| crystal | symmetry | functional | result |
|---|---|---|---|
| VSi | P21/m | r²SCAN | unit cell volume (8 atoms) 107.4 Å³ |
| beryllium diphosphide | C2/c, No. 15 | r2SCAN+rVV10 | unit cell volume (Z = 16) 754.6 Å³ |
| NiGeSe | P21/c | r²SCAN | unit cell volume (Z = 4) 200.2 Å³ |
| IrMoRhV | Pmmm, No. 47 | HSEsol | conventional cell volume 54.36 Å³; number of formula units Z 1 |
| BGa3P4 | P-4m2, No. 115 | MACE-MPA-0+D3(BJ) (machine-learned potential) | cell volume V (8 atoms) 141.7 Å³ |
| spinel MnCr2S4 | Fd-3m | r2SCAN+rVV10 | unit cell volume (56 atoms) 1020 Å³ |
| Ca2Cs2NpS6 | C2/m, No. 12 | r2SCAN+rVV10 | unit cell volume (Z = 2) 676.9 Å³ |
| B2HfRe | Amm2, No. 38 | rev-vdW-DF2 | unit-cell volume 88.86 Å³; number of formula units Z 2; volume per atom 11.11 Å³ |
| rock-salt InSb | Fm-3m | GGA-PBE | unit cell volume 230.2 Å³; number of formula units Z 4 |
| Cu17IrP9 | I-4m2, No. 119 | r²SCAN | conventional cell volume (Z = 2) 731.2 Å³ |
| H2O6SSc4 | R-3m, No. 166 | vdW-DF-cx | volume of the unit cell (hexagonal axes) 430.6 Å³; number of formula units Z 3 |
| Ti4Si3GeTe4 | I-42m | GGA-PBEsol | cell volume 445.6 Å³; number of formula units Z 2 |
| FePd2Rh | Fm-3m, No. 225 | GGA-PBEsol | conventional cell volume 224.7 Å³; number of formula units Z 4 |
| F6NO2Ru | Cmmm, No. 65 | r2SCAN+rVV10 | unit cell volume (20 atoms) 249.0 Å³ |
| 1T-titanium(IV) selenide | - | LDA | unit cell volume (Z = 1) 59.18 Å³ |
| Ba4Pt | Im-3m, No. 229 | r²SCAN | cell volume V 455.5 Å³; number of formula units Z 2; volume per atom 45.55 Å³ |
| C14H14N4O4 | P-1, No. 2 | PET-OMAD-S+D3(BJ) (machine-learned potential) | unit cell volume 319.4 Å³; number of atoms in the cell 36; volume per atom 8.872 Å³ |
| Bi4Pb3Te6 | R-3m, No. 166 | r2SCAN+rVV10 | conventional cell volume (hexagonal axes, Z = 3) 1345 Å³; volume per atom 34.49 Å³ |
| wurtz-stannite Cu2MgS4Si | - | HSE06 | unit cell volume (16 atoms) 303.7 Å³ |
| Br2ILa | P2_1/m, No. 11 | r2SCAN+rVV10 | cell volume V (Z = 2) 266.2 Å³ |
| kotulskite (palladium monotelluride) | - | r2SCAN+rVV10 | conventional cell volume (Z = 2) 85.72 Å³; volume per atom 21.43 Å³ |
| cubic spinel zinc gallium oxide | - | r2SCAN+U | volume of the conventional unit cell 577.9 Å³; number of atoms in the cell 56; volume per atom 10.32 Å³ |
| H2La2SeTe | P-6m2, No. 187 | PET-OMat-S (machine-learned potential) | unit cell volume 128.7 Å³; number of atoms in the cell 6 |
| CaGaGeMn3 | P-6m2, No. 187 | r²SCAN | cell volume V (Z = 1) 108.4 Å³ |